Calculated properties

- sodium barium thallium iodide (NaBa<sub>2</sub>TlI<sub>6</sub>) [No. 146]: PBEsol lowest optical phonon at the zone centre (negative if imaginary) 22.46 cm⁻¹, mean electronic relative permittivity 3.777, long-wavelength refractive index (mean over directions) 1.944, birefringence (extraordinary less ordinary index) -0.019
- Ba2FeRuO6 [Fm-3m]: r2SCAN+U energy above hull 0.0 meV/atom, density 6.78 g/cm³
- barium niobium fluoride (BaNb<sub>2</sub>F<sub>11</sub>) [No. 72]: r2SCAN states at the Fermi level per eV per atom of its element (Ba 5d) 0.007, states at the Fermi level per eV per atom of its element (Nb 4d) 0.46, states at the Fermi level per eV per atom of its element (F 2p) 0.025
- RhSbTe<sub>4</sub> [No. 10]: r2SCAN+rVV10 electrons per atom (filled shells, Rh 4d) 8.3, band centre from the Fermi level (filled shells, Rh 4d) -2.90 eV, electrons per atom (filled shells, Sb 5s) 1.8, band centre from the Fermi level (filled shells, Sb 5s) -9.58 eV, electrons per atom (filled shells, Sb 5p) 2.9, electrons per atom (filled shells, Te 5s) 1.9
- Fr2PbCl6 [Fm-3m]: r2SCAN+rVV10 energy above hull 0.0 meV/atom, density 4.97 g/cm³, formation energy with spin-orbit coupling -1.635 eV/atom
- Pm-3m Cu<sub>3</sub>Au(100) on Cmcm ZrSi(010), coincidence cell 2: r2SCAN+rVV10 work of separation 3.43 J/m², shortest distance across 2.37 Å, contact potential -0.0253 eV
- KAl11O16(OH)2 [R-3m]: r2SCAN net magnetic moment 0.0 μB per atom
- MnO<sub>8</sub>P<sub>2</sub>Sr [No. 2]: r2SCAN+U formation energy -2.5 eV per atom
- Ru<sub>2</sub>Pt<sub>3</sub> intermetallic [No. 166], (10-11) surface plane, Pt-terminated, with Ru, Pt and Ru beneath: r2SCAN surface energy 2.4 J/m²
- vanadium molybdenum nitride (V<sub>2</sub>MoN<sub>3</sub>) [No. 155]: TPSS density of states within about 0.2 eV of the Fermi level 0.424 states/eV per atom
- strontium technetium fluoride (SrTcF<sub>6</sub>) [No. 148]: r2SCAN shifted to the HSE06 gap refractive index at 589 nm (across c) 1.62, refractive index at 589 nm (along c) 1.68
- ScPtAuIn [F-43m]: r2SCAN shear modulus 31.9 GPa, Young's modulus 88.8 GPa, Poisson ratio 0.39, density 12.5 g/cm³, hydrostatic bulk modulus 136 GPa, universal anisotropy index 3.4
- lithium strontium gallium nitride (LiSrGaN<sub>2</sub>) [No. 12], at 300 K: r2SCAN lattice thermal conductivity (a) 3.0 W/(m K), lattice thermal conductivity (b) 2.6 W/(m K), lattice thermal conductivity (c) 2.6 W/(m K)
- DyNbO4 [C2/c], at 300 K: r2SCAN lattice thermal conductivity within one 100 nm grain (a) 4.0 W/(m K), lattice thermal conductivity within one 100 nm grain (b) 3.0 W/(m K), lattice thermal conductivity within one 100 nm grain (c) 4.2 W/(m K)
- barium scandium titanium oxide (Ba<sub>3</sub>ScTi<sub>2</sub>O<sub>8</sub>) [No. 164]: r2SCAN+U electrons per atom (filled shells, O 2p) 5.0, band centre from the Fermi level (filled shells, O 2p) -6.05 eV
- gold indium tin sulfide (AuInSnS<sub>3</sub>) [No. 63]: r2SCAN+SOC (remark: The undoped crystal's own electrons and holes change the coefficient by 10 μV/K or more up to 10¹⁸ per cm³ at 900 K, and the second set's often at heavier doping and lower temperature too. Those values hang on the gap, and on giving electrons and holes the same relaxation time. r2SCAN usually makes a gap too narrow. HSE06 gives these bands a gap of 1.26 eV) undoped Seebeck coefficient (b, 600 K) 349 μV/K, undoped Seebeck coefficient (b, 900 K) 220 μV/K, undoped Seebeck coefficient (c, 900 K) -163 μV/K